Computed values

r2SCAN run on cubic PdPtZnAl (space group F4̄3m) finished: lightness in the CIE L*a*b* color space = 82, CIE 1976 a* coordinate = 4, CIELAB b* (+ yellow, − blue) = 23, C* (CIELAB color) = 24
r2SCAN run on tetragonal La₄ZnGa₃ (space group I4/mmm) finished: lightness in the CIE L*a*b* color space = 83, CIE 1976 a* coordinate = -4, CIELAB b* (+ yellow, − blue) = 0.00, C* (CIELAB color) = 4
r2SCAN run on hexagonal Na₄Pt₃ (space group P6/mmm) finished: lightness in the CIE L*a*b* color space = 74, CIE 1976 a* coordinate = 3, CIELAB b* (+ yellow, − blue) = 4, C* (CIELAB color) = 5
r2SCAN run on monoclinic HfPd₂Au₆ (space group C2/m) finished: lightness in the CIE L*a*b* color space = 78, CIE 1976 a* coordinate = 0.00, CIELAB b* (+ yellow, − blue) = 0.00, C* (CIELAB color) = 0.00
r2SCAN run on orthorhombic CaZnGe (space group Pnma) finished: lightness in the CIE L*a*b* color space = 78, CIE 1976 a* coordinate = -2, CIELAB b* (+ yellow, − blue) = -5, C* (CIELAB color) = 5
r2SCAN run on hexagonal Pd₂Sn (space group P6₃/mmc) finished: lightness in the CIE L*a*b* color space = 76, CIE 1976 a* coordinate = 5, CIELAB b* (+ yellow, − blue) = 5, C* (CIELAB color) = 7
r2SCAN run on monoclinic Hf₂ZnSi (space group P2₁/m) finished: lightness in the CIE L*a*b* color space = 73, CIE 1976 a* coordinate = 0.00, CIELAB b* (+ yellow, − blue) = 5, C* (CIELAB color) = 5
r²SCAN+rVV10 run on rhombohedral BaYS₂ (space group R3̄m) finished: lightness in the CIE L*a*b* color space = 37, CIE 1976 a* coordinate = 54, CIELAB b* (+ yellow, − blue) = 14, C* (CIELAB color) = 55